formula & symmetry & functional & remark & result \\
\hline
hexagonal GeLiNd & #189 & hybrid DFT (HSE06) & - & intrinsic Seebeck coefficient at 600 K with DOS scattering -47 uV/K; intrinsic Seebeck coefficient at 900 K with DOS scattering -39 uV/K \\
orthorhombic Al$_5$Sb$_3$Te$_3$ & #25 & HSE06 + SOC & - & intrinsic Seebeck coefficient at 900 K with DOS scattering -308 uV/K \\
orthorhombic B$_2$NbNi & #62 & r²SCAN + SOC & The undoped crystal's own electrons and holes change the coefficient by 10 μV/K or more up to 10²¹ per cm³ at 300 K, up to 10²¹ at 600 K and up to 10²¹ at 900 K, and the second set's often at heavier doping and lower temperature too. Those values, of which some even have their sign reversed, hang on the overlap, and on giving electrons and holes the same relaxation time. r2SCAN can close a real gap & intrinsic Seebeck coefficient at 900 K with DOS scattering -4 uV/K \\
monoclinic magnesium tetraphosphide & #14 & HSE06 + SOC & - & intrinsic Seebeck coefficient at 900 K with DOS scattering -215 uV/K \\
Ag2In2TeS3 & C2 & r²SCAN + SOC & The undoped crystal's own electrons and holes change the coefficient by 10 μV/K or more up to 10¹⁹ per cm³ at 900 K, and the second set's often at heavier doping and lower temperature too. Those values hang on the gap, and on giving electrons and holes the same relaxation time. r2SCAN usually makes a gap too narrow. HSE06 gives these bands a gap of 1.29 eV & intrinsic Seebeck coefficient at 600 K with DOS scattering -616 uV/K; intrinsic Seebeck coefficient at 900 K with DOS scattering -391 uV/K \\
monoclinic CuHgInTe$_3$ & #8 & r²SCAN + SOC & The undoped crystal's own electrons and holes change the coefficient by 10 μV/K or more up to 10¹⁹ per cm³ at 300 K, up to 10¹⁹ at 600 K and up to 10²⁰ at 900 K, and the second set's often at heavier doping and lower temperature too. Those values, of which some even have their sign reversed, hang on the gap, and on giving electrons and holes the same relaxation time. r2SCAN usually makes a gap too narrow. HSE06 gives these bands a gap of 0.34 eV & intrinsic Seebeck coefficient at 300 K with DOS scattering -79 uV/K; intrinsic Seebeck coefficient at 600 K with DOS scattering -54 uV/K; intrinsic Seebeck coefficient at 900 K with DOS scattering -44 uV/K \\
monoclinic Ag$_2$In$_2$S$_3$Se & #5 & r²SCAN + SOC & The undoped crystal's own electrons and holes change the coefficient by 10 μV/K or more up to 10¹⁹ per cm³ at 900 K, and the second set's often at heavier doping and lower temperature too. Those values hang on the gap, and on giving electrons and holes the same relaxation time. r2SCAN usually makes a gap too narrow. HSE06 gives these bands a gap of 1.36 eV & intrinsic Seebeck coefficient at 600 K with DOS scattering -609 uV/K; intrinsic Seebeck coefficient at 900 K with DOS scattering -394 uV/K \\
omeiite (OsAs2) & Pnnm & HSE06 + SOC & - & intrinsic Seebeck coefficient at 600 K with DOS scattering -687 uV/K; intrinsic Seebeck coefficient at 900 K with DOS scattering -490 uV/K \\
orthorhombic GaTe$_3$Y & #40 & HSE06 + SOC & - & intrinsic Seebeck coefficient at 600 K with DOS scattering -331 uV/K; intrinsic Seebeck coefficient at 900 K with DOS scattering -232 uV/K \\
orthorhombic zirconium pentatelluride & #63 & r²SCAN + SOC & The undoped crystal's own electrons and holes change the coefficient by 10 μV/K or more up to 10¹⁹ per cm³ at 300 K, up to 10²⁰ at 600 K and up to 10²⁰ at 900 K, and the second set's often at heavier doping and lower temperature too. Those values, of which some even have their sign reversed, hang on the gap, and on giving electrons and holes the same relaxation time. r2SCAN usually makes a gap too narrow. HSE06 gives these bands a gap of 0.07 eV & intrinsic Seebeck coefficient at 600 K with DOS scattering 43 uV/K; intrinsic Seebeck coefficient at 900 K with DOS scattering 60 uV/K \\
triclinic N$_2$OSrW & #1 & HSE06 + SOC & - & intrinsic Seebeck coefficient at 900 K with DOS scattering -504 uV/K \\
1T-zirconium disulphide & - & r²SCAN + SOC & The undoped crystal's own electrons and holes change the coefficient by 10 μV/K or more up to 10¹⁸ per cm³ at 900 K, and the second set's often at heavier doping and lower temperature too. Those values hang on the gap, and on giving electrons and holes the same relaxation time. r2SCAN usually makes a gap too narrow. HSE06 gives these bands a gap of 1.66 eV & intrinsic Seebeck coefficient at 600 K with DOS scattering 213 uV/K; intrinsic Seebeck coefficient at 900 K with DOS scattering 209 uV/K \\
monoclinic Ag$_3$CsSe$_2$ & #12 & HSE06 + SOC & - & intrinsic Seebeck coefficient at 600 K with DOS scattering -778 uV/K; intrinsic Seebeck coefficient at 900 K with DOS scattering -523 uV/K \\
triclinic MgNb$_4$O$_{10}$ & #1 & HSE06 + SOC & - & intrinsic Seebeck coefficient at 600 K with DOS scattering -900 uV/K; intrinsic Seebeck coefficient at 900 K with DOS scattering -634 uV/K \\
InPSe3S & P1 & r²SCAN + SOC & - & intrinsic Seebeck coefficient at 900 K with DOS scattering -526 uV/K \\
tetragonal AgIn$_3$Sb$_2$Te$_2$ & #115 & HSE06 + SOC & - & intrinsic Seebeck coefficient at 300 K with DOS scattering -432 uV/K; intrinsic Seebeck coefficient at 600 K with DOS scattering -205 uV/K; intrinsic Seebeck coefficient at 900 K with DOS scattering -138 uV/K \\